Simulation summary

## K2HgSnSe4 [I-42m]
derived from AMSET without the carriers' screening of phonons (r2SCAN's bands fitted to HSE06's, with spin-orbit coupling), and from the phonons' Boltzmann equation (r2SCAN) results
peak figure of merit with holes at 600 K for the lattice scaled from 300 K: 0.45

## Nb3Bi2Te5 [I-43m, #217], temperature: 600, bands: hse06, carriers: holes, doping: 19
derived from AMSET without the carriers' screening of phonons (r2SCAN's bands fitted to HSE06's, with spin-orbit coupling), and from the phonons' Boltzmann equation (r2SCAN+rVV10) results
peak figure of merit with holes at 600 K for the lattice scaled from 300 K: 0.94

## SrLi2GeTe4 [I-42m, #121]
derived from AMSET without the carriers' screening of phonons (r2SCAN's bands fitted to HSE06's, with spin-orbit coupling), and from the phonons' Boltzmann equation (r2SCAN+rVV10) results
peak figure of merit with holes at 600 K for the lattice scaled from 300 K: 0.293

## GaAg2BO4 [I-4, #82]
derived from AMSET without the carriers' screening of phonons (r2SCAN's bands fitted to HSE06's, with spin-orbit coupling), and from the phonons' Boltzmann equation (r2SCAN) results
peak figure of merit with holes at 600 K for the lattice scaled from 300 K: 0.2

## Cd4Te3Se [Pmm2, #25]
derived from AMSET without the carriers' screening of phonons (r2SCAN's bands fitted to HSE06's, with spin-orbit coupling), and from the phonons' Boltzmann equation (r2SCAN+rVV10) results
peak figure of merit with holes at 600 K for the lattice scaled from 300 K: 0.27